Calculated properties

At the r²SCAN + spin-orbit coupling level, Tl5Nb2S4Br9 (Immm) shows a valence spin splitting of 0.00 meV, a valence spin splitting coefficient α of 0.00 eV Å, a conduction spin splitting of 0.00 meV and a conduction spin splitting coefficient α of 0.00 eV Å.
According to r2SCAN, orthorhombic AuBa$_{2}$Si$_{3}$ (Fmmm) has a mean Bader charge (Ba) of 1.26 e, a mean Bader charge (Au) of -1.11 e and a mean Bader charge (Si) of -0.47 e.
According to r²SCAN+rVV10, orthorhombic F$_{4}$Pu (Fmmm) has a mean electron mass of 10.00 electron masses.
At the HSE06 level, hexagonal GaNaNi$_{2}$ (P6$_{3}$/mmc) shows a computed band gap of 0.00 eV.